First-principles data

Calculations on GaAl<sub>2</sub>NP<sub>2</sub> in P3m1 with PBE yield a cell volume V (Z = 1) of 103.9 Å³. With r2SCAN, we obtain for BaSn<sub>3</sub> in P6<sub>3</sub>/mmc a unit-cell volume of 260.3 Å³ and a number of formula units Z of 2. With r2SCAN+rVV10, we obtain for RbLi2Br3 in Cmc21 a volume of the conventional unit cell of 728.6 Å³ and a number of formula units Z of 4. With r2SCAN, we obtain for Hf<sub>3</sub>ZrO<sub>8</sub> in P-4m2 a unit cell volume of 132.3 Å³, a number of formula units Z of 1 and a volume per atom of 11.03 Å³. With vdW-DF, we obtain for stannite-type copper cadmium tin selenide a unit cell volume (Z = 2) of 444.3 Å³. Calculations on La<sub>7</sub>Cu<sub>8</sub>RhO<sub>16</sub> in P-1 with r2SCANh yield a unit cell volume of 1091 Å³ and a number of formula units Z of 2. With PBEsol, we obtain for TiRu2 in Cmcm a volume of the conventional unit cell (12 atoms) of 168.8 Å³ and a volume per atom of 14.07 Å³. With PET-MAD-S 1.6 (machine-learned potential), we obtain for FrLiHgSe<sub>2</sub> in I-4m2 a unit-cell volume (10 atoms) of 302.8 Å³. With vdW-DF2, we obtain for BaAlGe in P-6m2 a volume of the unit cell (Z = 1) of 93.27 Å³ and a volume per atom of 31.09 Å³. With PET-OMat-S (machine-learned potential), we obtain for TaNb2C2 in P4/mbm a volume of the unit cell (Z = 2) of 123.6 Å³. With vdW-DF-cx, we obtain for P2O2S in P-3m1 a unit cell volume of 70.85 Å³ and a number of formula units Z of 1. With r2SCAN, we obtain for Li<sub>3</sub>Au<sub>3</sub>Zn<sub>2</sub> in Immm a volume of the unit cell of 237.1 Å³, a number of formula units Z of 2 and a volume per atom of 14.82 Å³. Calculations on ZnIn<sub>3</sub>AsSe<sub>4</sub> in P1 with HSE06 yield a volume of the unit cell (Z = 1) of 254.3 Å³. With r2SCAN, we obtain for Ca₃AuN in Pm-3m, #221 a cell volume (Z = 1) of 111.0 Å³. With r2SCAN, we obtain for AgRuAu<sub>2</sub> in I-4m2 a unit cell volume of 134.2 Å³ and a number of formula units Z of 2. Calculations on chromium orthovanadate in P2/c with r2SCAN+U yield a volume of the conventional unit cell of 115.3 Å³ and a number of formula units Z of 2. Calculations on V<sub>6</sub>SnSi in Pm-3 with r2SCAN yield a unit-cell volume of 111.3 Å³, a number of formula units Z of 1 and a volume per atom of 13.91 Å³. With HSE06, we obtain for Mn<sub>5</sub>Co in Amm2 a unit cell volume (12 atoms) of 120.3 Å³ and a volume per atom of 10.02 Å³. Calculations on CuHg<sub>2</sub>GaSe<sub>3</sub>S in Cm with HSE06 yield a volume of the conventional unit cell of 395.4 Å³ and a number of atoms in the cell of 16. Calculations on Cu<sub>4</sub>SiGe in Imma with PBEsol yield a cell volume of 313.2 Å³ and a number of formula units Z of 4. Calculations on Fe<sub>2</sub>MnNi<sub>3</sub>B<sub>6</sub> in Amm2 with SevenNet-0 (machine-learned potential) yield a unit-cell volume of 194.5 Å³, a number of atoms in the cell of 24 and a volume per atom of 8.104 Å³. With r2SCAN+rVV10, we obtain for AcPdSb in P6<sub>3</sub>/mmc a conventional cell volume (6 atoms) of 162.7 Å³. With optB86b-vdW, we obtain for iodine bromide in Cmcm a unit cell volume (Z = 4) of 290.2 Å³. With r2SCAN, we obtain for Sc2Ir2Ga in Immm a volume of the conventional unit cell (Z = 2) of 176.9 Å³ and a volume per atom of 17.69 Å³.